| Crystal | Space group | Theory | Result |
|---|---|---|---|
| ordered In₀.₂₅Ga₀.₂₅Al₀.₅As₀.₂₅P₀.₂₅Sb₀.₅ | P1 | DFT (PBEsol) | unit cell volume 210.4 Å³; number of atoms in the cell 8 |
| Pb₂NCl | P4̄m2 | PET-OMat-S (machine-learned potential) | unit cell volume 109.1 Å³; number of formula units Z 1 |
| BaNdFe₂O₅ | P4/mmm | r²SCAN+U | volume of the conventional unit cell 119.8 Å³; number of atoms in the cell 9 |
| LuScAu₂O₆ | P2/m | mBEEF | cell volume V (Z = 1) 135.0 Å³ |
| LaMg₂AuIn | I4mm | r2SCAN meta-GGA | unit-cell volume 249.2 Å³; number of formula units Z 2 |
| Nb₂CrFe | P4/mmm | r2SCAN meta-GGA | conventional cell volume 58.76 Å³; number of formula units Z 1 |
| rock-salt stannous selenide | - | r2SCAN meta-GGA | unit cell volume 217.6 Å³; number of formula units Z 4 |
| RbKAlF₅ | Pmmm | r²SCAN+D3(BJ)-ATM | cell volume (8 atoms) 134.1 Å³ |